Calculated properties

Formula  Symmetry  Functional  Result
CuZn2AlSe4  I-42m  r²SCAN  volume of the conventional unit cell 354.7 Å³; number of formula units Z 2
Ga2Al3As5  Cm, no. 8  GFN1-xTB (tight binding)  unit cell volume 451.9 Å³; number of formula units Z 2; volume per atom 22.59 Å³